DFT results

formula & symmetry & functional & result \\
\hline
BaSr$_{11}$Al$_4$O$_{16}$F$_4$ & P422 & r²SCAN+rVV10 & volume of the unit cell (36 atoms) 509.0 Å³ \\
La4NiS3 & P2/c & r²SCAN & conventional cell volume 413.1 Å³; number of atoms in the cell 16 \\
NiAs-type MgTe & P63/mmc & PBE+D4 & unit cell volume 102.3 Å³; number of atoms in the cell 4 \\
SnSi$_3$C$_4$ & Amm2 & r²SCAN & conventional cell volume 187.2 Å³; number of formula units Z 2; volume per atom 11.70 Å³ \\
WAlSi2 & P42/mnm & r²SCAN & conventional cell volume 281.3 Å³; number of formula units Z 4 \\
MnNi$_3$P & P4/nmm & r²SCAN+rVV10 & unit cell volume 113.8 Å³; number of atoms in the cell 10 \\
Sc2TiIn3 & P4/mmm & MACE-MPA-0 (machine-learned potential) & cell volume V (Z = 1) 128.1 Å³; volume per atom 21.34 Å³ \\
cubic BaSnO$_3$ & - & HSE06 & conventional cell volume (Z = 1) 70.00 Å³ \\
Ta$_2$ZrTiN$_4$ & P3m1 & PET-OMAD-S (machine-learned potential) & volume of the unit cell 83.66 Å³; number of formula units Z 1 \\
Ir$_3$Pt & P4/mmm & r²SCAN+SOC & cell volume V (Z = 1) 57.98 Å³; volume per atom 14.50 Å³ \\
Al$_2$Te$_4$O$_{11}$ & P2$_1$/c & HSE06 & unit cell volume 489.6 Å³; number of formula units Z 2 \\
Cs$_2$CaFeI$_6$ & C2/m & r²SCAN+U+rVV10 & volume of the conventional unit cell (Z = 2) 827.6 Å³; volume per atom 41.38 Å³ \\
Mo$_2$PtC & P-3m1 & r²SCAN & cell volume V (Z = 1) 51.80 Å³; volume per atom 12.95 Å³ \\
Cu$_2$HfO$_3$ & C2/m & r²SCAN & cell volume V (24 atoms) 315.8 Å³ \\
La$_2$InSi$_2$ & Immm & PBEsol & conventional cell volume (Z = 2) 242.5 Å³; volume per atom 24.25 Å³ \\
ScCuBe & P-6m2 & r²SCAN & cell volume V (Z = 1) 43.95 Å³ \\
Tb$_2$FeSi$_2$ & C2/m & r²SCAN & unit-cell volume 391.0 Å³; number of atoms in the cell 20 \\
LiNb$_3$O$_8$ & P2$_1$/c & revPBE+D3 & cell volume 549.1 Å³; number of formula units Z 4 \\
Sc5Bi3O4S8 & Imm2 & r²SCAN+D3(BJ) & cell volume V (40 atoms) 752.7 Å³; volume per atom 18.82 Å³ \\
CdZnSe$_2$ & I-42d & PBEsol & unit cell volume 400.7 Å³; number of atoms in the cell 16 \\
rutile GeO$_2$ & - & AM05 & conventional cell volume 56.87 Å³; number of atoms in the cell 6 \\
Sr$_4$ZnCdP$_2$As$_2$ & Pm & MACE-MPA-0 (machine-learned potential) & unit cell volume 296.2 Å³; number of atoms in the cell 10 \\
In6N3PAs2 & P31m & r²SCAN+D3(BJ)-ATM & cell volume V 250.8 Å³; number of atoms in the cell 12 \\
Lu$_2$Si$_3$N$_4$O$_3$ & P-42$_1$m & PBE & cell volume V 281.3 Å³; number of formula units Z 2 \\
SbVO$_4$ & I4$_1$/a & TM & conventional cell volume 285.3 Å³; number of formula units Z 4 \\
Np(PO$_4$)F & P2$_1$/c & r²SCAN & cell volume V (Z = 4) 380.5 Å³ \\
Ce(SH)$_2$Br & P2$_1$/m & r²SCAN & cell volume (Z = 2) 242.2 Å³; volume per atom 20.18 Å³ \\
CaAl$_2$O$_4$ & P2$_1$/m & SevenNet-0 (machine-learned potential) & cell volume V (Z = 2) 149.5 Å³; volume per atom 10.68 Å³ \\
HgCd$_2$ZnAs$_4$ & P2$_1$ & HSE06 & volume of the unit cell 369.8 Å³; number of formula units Z 2; volume per atom 23.11 Å³ \\
Cs2AuCuSeS & P1 & HSE06 & cell volume (Z = 1) 228.5 Å³ \\
LaSc$_2$Al$_2$ & P4/mbm & PBEsol & unit cell volume 222.8 Å³; number of atoms in the cell 10; volume per atom 22.28 Å³ \\
Ti$_6$InAlN$_2$ & Fm-3m & r²SCAN & volume of the conventional unit cell (40 atoms) 570.8 Å³ \\